Calculated properties

Cu2AlBSe4 in I-4, no. 82 by r2SCAN -> large-polaron binding energy for holes 15 meV, binding energy Eb of the Frohlich electron polaron 7 meV
CaCu2S2 in P-3m1 by r2SCAN -> large-polaron binding energy for holes 33 meV, binding energy Eb of the Frohlich electron polaron 19 meV
stannic selenite (Sn(SeO3)2) in P2_1/c, no. 14 by r2SCAN -> large-polaron binding energy for holes 330 meV, binding energy Eb of the Frohlich electron polaron 159 meV
PrCl2F in P6_3/mmc, no. 194 by r2SCAN -> large-polaron binding energy for holes 157 meV, binding energy Eb of the Frohlich electron polaron 149 meV